Calculated properties

InGaTe2 in R3m; PBE+D4; conventional cell volume (hexagonal axes) 388.9 Å³; number of formula units Z 3; volume per atom 32.41 Å³